Ba4PbBr10 in I4/m was studied in GAM, where its volume of the conventional unit cell (Z = 2) equals 1187 Å³ and its volume per atom equals 39.58 Å³. Cu2SnS3 in Imm2 was studied in DFT-r2SCAN, where its volume of the conventional unit cell (12 atoms) equals 239.8 Å³. Within revTPSS, Si3Ge5 in P-43m is found to have a volume of the conventional unit cell of 175.4 Å³ and a number of formula units Z of 1. Within DFT-PBEsol, WCr2 in Fd-3m is found to have a volume of the conventional unit cell of 305.2 Å³ and a number of formula units Z of 8. MgCrN2 in C2/c was studied in DFT-r2SCAN, where its volume of the conventional unit cell (16 atoms) equals 149.1 Å³ and its volume per atom equals 9.320 Å³. RhSb3Se4S4 in C2/m was studied in r2SCAN+D3(BJ), where its volume of the conventional unit cell (24 atoms) equals 561.9 Å³ and its volume per atom equals 23.41 Å³. Ni3Cd3AlAs in Pmm2 was studied in DFT-PBE, where its volume of the conventional unit cell (8 atoms) equals 129.9 Å³ and its volume per atom equals 16.24 Å³. Sr6GaSi2 in Immm was studied in DFT-r2SCAN, where its volume of the conventional unit cell equals 1287 Å³ and its number of atoms in the cell equals 36. WNi4 in I4/m was studied in vdW-DF3-opt1, where its volume of the conventional unit cell equals 113.3 Å³, its number of formula units Z equals 2 and its volume per atom equals 11.33 Å³. La4RuZn in Cmmm was studied in DFT-PBEsol, where its volume of the conventional unit cell equals 402.5 Å³, its number of formula units Z equals 2 and its volume per atom equals 33.54 Å³. Within DFT-r2SCAN, Sc3O5 in P1 is found to have a volume of the conventional unit cell (40 atoms) of 484.0 Å³. Within DFT-r2SCAN, Sc2Pt2SnTe in I-42d is found to have a volume of the conventional unit cell (24 atoms) of 519.4 Å³. Within Stillinger-Weber (force field), Cd2Zn2Se3Te in Pm is found to have a volume of the conventional unit cell of 212.8 Å³, a number of formula units Z of 1 and a volume per atom of 26.60 Å³. Within DFT-r2SCAN, Fe3Co7 in C2/m is found to have a volume of the conventional unit cell (20 atoms) of 224.6 Å³. Sc2InGaN4 in Fmmm was studied in DFT (LDA), where its volume of the conventional unit cell equals 700.0 Å³, its number of formula units Z equals 8 and its volume per atom equals 10.94 Å³. Within DFT-r2SCAN, AgCrTiS4 in P21/m is found to have a volume of the conventional unit cell (14 atoms) of 262.8 Å³ and a volume per atom of 18.77 Å³. Within DFT-r2SCAN, TaNbO5 in Pm is found to have a volume of the conventional unit cell of 96.86 Å³, a number of atoms in the cell of 7 and a volume per atom of 13.84 Å³. Within PET-OMAD-S (machine-learned potential), CdHgAs4 in F222 is found to have a volume of the conventional unit cell of 601.8 Å³ and a number of formula units Z of 4. Within DFT-PBEsol, In3BiPt in Cm is found to have a volume of the conventional unit cell of 260.8 Å³ and a number of atoms in the cell of 10. Within DFT-HSE06, Zr3Ru6Sn2Ge in Immm is found to have a volume of the conventional unit cell (24 atoms) of 383.3 Å³. Within DFT (LDA), HfZrBr8 in P2 is found to have a volume of the conventional unit cell of 277.5 Å³ and a number of formula units Z of 1. Ga2SeTe2 in Cc was studied in DFT-PBEsol, where its volume of the conventional unit cell equals 579.2 Å³ and its number of formula units Z equals 4. Cu2CdGeSe4 in P1 was studied in SevenNet-l3i5 (machine-learned potential), where its volume of the conventional unit cell (16 atoms) equals 382.6 Å³. Within DFT-HSE06, ScGa5B2N8 in P3m1 is found to have a volume of the conventional unit cell of 166.3 Å³ and a number of atoms in the cell of 16. Within rVV10, Ba2SCl2 in P-3m1 is found to have a volume of the conventional unit cell (5 atoms) of 163.3 Å³. Al6AsP2Sb3 in P31m was studied in DFT-PBE, where its volume of the conventional unit cell equals 308.2 Å³ and its number of atoms in the cell equals 12. Within SevenNet-0 (machine-learned potential), Pb2BiTaO6 in P4/mmm is found to have a volume of the conventional unit cell of 156.9 Å³ and a number of atoms in the cell of 10. Within DFT-PBE, Nb2Mo2Fe3 in P6/mmm is found to have a volume of the conventional unit cell (7 atoms) of 99.47 Å³. Within PET-OMat-S (machine-learned potential), HgMn3Se3Te in P3m1 (remark: not the ground state) is found to have a volume of the conventional unit cell of 227.8 Å³ and a number of formula units Z of 1. Within DFT-r2SCAN, Li6PdBr8 in Immm is found to have a volume of the conventional unit cell (Z = 2) of 674.1 Å³. Within MS-B86bl, niobium diboride (NbB2) in P63/mmc is found to have a volume of the conventional unit cell (12 atoms) of 118.4 Å³. Within DFT-r2SCAN, Ti4Ru in R-3m is found to have a volume of the conventional unit cell (hexagonal axes, 15 atoms) of 238.9 Å³.